Simulation summary

Crystal, Space group, Method, Density of states within about 0.4 eV of the Fermi energy [states/eV per atom]
Sc6AsSe5, C2/m, r2SCAN, 0.527